Simulation summary

DFT-r2SCAN predicts that Ba$_{2}$WO$_{5}$ [Pnma] has a 1D u$_{rms}$(Ba) at 298 K of 0.092 Å, a 1D u$_{rms}$(W) at 298 K of 0.069 Å and a 1D u$_{rms}$(O) at 298 K of 0.104 Å. r2SCAN+U predicts that Ba$_{2}$Ti$_{6}$O$_{13}$ [C2/m] has a 1D u$_{rms}$(Ba) at 298 K of 0.091 Å, a 1D u$_{rms}$(Ti) at 298 K of 0.065 Å and a 1D u$_{rms}$(O) at 298 K of 0.081 Å. r2SCAN+rVV10 gives Tl3Ca2USe6 [C2/m] a 1D u$_{rms}$(Tl) at 298 K of 0.155 Å, a 1D u$_{rms}$(Ca) at 298 K of 0.113 Å, a 1D u$_{rms}$(U) at 298 K of 0.089 Å and a 1D u$_{rms}$(Se) at 298 K of 0.110 Å. DFT-r2SCAN gives Ca$_{3}$P$_{4}$ [Fdd2] a 1D u$_{rms}$(Ca) at 298 K of 0.097 Å and a 1D u$_{rms}$(P) at 298 K of 0.092 Å. DFT-r2SCAN gives YScOSe2 [P4/nmm] a 1D u$_{rms}$(Y) at 298 K of 0.089 Å, a 1D u$_{rms}$(Sc) at 298 K of 0.095 Å, a 1D u$_{rms}$(O) at 298 K of 0.090 Å and a 1D u$_{rms}$(Se) at 298 K of 0.101 Å. DFT-r2SCAN gives β-LiRhO$_{2}$ a 1D u$_{rms}$(Li) at 298 K of 0.154 Å, a 1D u$_{rms}$(Rh) at 298 K of 0.060 Å and a 1D u$_{rms}$(O) at 298 K of 0.078 Å. DFT-r2SCAN predicts that BeP$_{2}$ [C2/c] has a 1D u$_{rms}$(Be) at 298 K of 0.081 Å and a 1D u$_{rms}$(P) at 298 K of 0.070 Å. r2SCAN+rVV10 gives BaCa$_{3}$Se$_{4}$ [P6$_{3}$/mmc] a 1D u$_{rms}$(Ba) at 298 K of 0.095 Å, a 1D u$_{rms}$(Ca) at 298 K of 0.097 Å and a 1D u$_{rms}$(Se) at 298 K of 0.093 Å. DFT-r2SCAN predicts that beta-K2SO4-type Cs$_{2}$SeO$_{4}$ has a 1D u$_{rms}$(Cs) at 298 K of 0.149 Å, a 1D u$_{rms}$(Se) at 298 K of 0.122 Å and a 1D u$_{rms}$(O) at 298 K of 0.178 Å. r2SCAN+U predicts that MnFeTi(PO$_{4}$)$_{3}$ [R3c] has a 1D u$_{rms}$(Mn) at 298 K of 0.097 Å, a 1D u$_{rms}$(Fe) at 298 K of 0.070 Å, a 1D u$_{rms}$(Ti) at 298 K of 0.066 Å, a 1D u$_{rms}$(P) at 298 K of 0.066 Å and a 1D u$_{rms}$(O) at 298 K of 0.098 Å. r2SCAN+rVV10 predicts that CaLaAsTe [R3m] has a 1D u$_{rms}$(Ca) at 298 K of 0.101 Å, a 1D u$_{rms}$(La) at 298 K of 0.087 Å, a 1D u$_{rms}$(As) at 298 K of 0.089 Å and a 1D u$_{rms}$(Te) at 298 K of 0.094 Å. r2SCAN+rVV10 gives Ba$_{2}$ZrSe$_{2}$S$_{2}$ [I4/mmm] a 1D u$_{rms}$(Ba) at 298 K of 0.114 Å, a 1D u$_{rms}$(Zr) at 298 K of 0.088 Å, a 1D u$_{rms}$(Se) at 298 K of 0.120 Å and a 1D u$_{rms}$(S) at 298 K of 0.116 Å. DFT-r2SCAN gives CuF$_{3}$ [Im$\bar{3}$] a 1D u$_{rms}$(Cu) at 298 K of 0.068 Å and a 1D u$_{rms}$(F) at 298 K of 0.103 Å. r2SCAN+U predicts that double perovskite Ba$_{2}$MnMoO$_{6}$ has a 1D u$_{rms}$(Ba) at 298 K of 0.082 Å, a 1D u$_{rms}$(Mn) at 298 K of 0.074 Å, a 1D u$_{rms}$(Mo) at 298 K of 0.058 Å and a 1D u$_{rms}$(O) at 298 K of 0.095 Å. DFT-r2SCAN predicts that TaPd [P4/nmm] has a 1D u$_{rms}$(Ta) at 298 K of 0.059 Å and a 1D u$_{rms}$(Pd) at 298 K of 0.072 Å. DFT-r2SCAN gives BaPd$_{2}$As$_{2}$ [P4/mmm] a 1D u$_{rms}$(Ba) at 298 K of 0.107 Å, a 1D u$_{rms}$(Pd) at 298 K of 0.122 Å and a 1D u$_{rms}$(As) at 298 K of 0.101 Å.